First-principles data

With r2SCAN+U, we obtain for LaMoO4 in P4/nbm a spontaneous polarization P<sub>s</sub> of 0.0 μC/cm2.